First-principles data

Compound & Space group & System & Method & Remark & Work function Φ [eV] & lab value \\
\hline
TaNb2O6 & P4_2/mnm & (001) face & r²SCAN & - & 3.17 & - \\
Ba7SrPd3 & Cm & (11-1) face, terminated by 2 Ba, with Pd, 2 Ba and 2 Ba beneath & r2SCAN+rVV10 & - & 2.43 & - \\
EuCuP & P6_3/mmc & (10-12) face, CuP-terminated, with 2 Eu beneath & r²SCAN & - & 3.15 & - \\
ordered Ta0.6Nb0.4C & Immm & (010) face, 8.9 Å thick film & HSE & - & 3.44 & - \\
TaNb2Mo5 & I4/mmm & (100) face, 9.0 Å thick film & HSE & - & 4.50 & - \\
Ta3W & Immm & (015) face & r²SCAN & - & 4.07 & - \\
NiCu3 & Pm-3m & (111) surface, ending in NiCu3 over NiCu3 & r²SCAN & - & 4.89 & - \\
Y2NS & R-3m & (10-14) surface, ending in Y over NS & r²SCAN & - & 2.03 & - \\
LaMg3Ga2 & P6/mmm & (20-21) face & r²SCAN & - & 3.51 & - \\
Li3Ga2 & R-3m & (01-12) face, Li-terminated, with Ga beneath & r²SCAN & - & 3.21 & - \\
Pd2Ni6N & - & (111)-oriented slab, about 8 Å thick, orientation given in the ordered crystal's axes, with copper in place of the outermost nickel & HSE & doubtful & 4.72 & - \\
Ag5Pb2O6 & P-31m & (10-10) face, Pb-terminated, with 2 O beneath & r²SCAN & - & 5.20 & - \\
BaIr2B2 & I4/mmm & (001) surface, ending in half a plane of Ba over B & r²SCAN & - & 2.16 & - \\
Co (cobalt metal) & Fm-3m & (111) face, Co-terminated, with Co beneath & r²SCAN & - & 5.10 & Co (fcc, Fm-3m): work function = 5 eV \\
YNi3Si2 & P6/mmm & (20-21) face & r²SCAN & - & 4.01 & - \\
K2Ag3In & Pmma & (100) face & r²SCAN & - & 3.03 & - \\
LuRh2Pb & Fm-3m & (110) face & GGA-PBEsol & - & 3.91 & - \\
La3Pd2NiSn3 & P-62m & (10-10) face, 6.6 Å thick film & GGA-PBEsol & - & 2.73 & - \\
Ni2AsSe2 & - & atomically thin sheet, 2L, θ = 180°, Se atop As & rev-vdW-DF2 & - & 5.39 & - \\
Ti4CN & P21/c & (11-1) surface, ending in Ti over Ti2CN & r²SCAN & - & 3.52 & - \\
ordered Mg2In2.5Ga0.5 & - & (001)-oriented slab, ca. 14 Å thick, in the ordered crystal's own setting & HISS & - & 3.90 & - \\
Zr2RhCu & P2_1/m & (11-2) face & r2SCAN+rVV10 & - & 3.95 & - \\
CdIn & P6_3/mmc & (10-11) face & r2SCAN+rVV10 & - & 4.09 & - \\
BaAu4Al4 & I4/m & (110) face & r²SCAN & - & 2.65 & - \\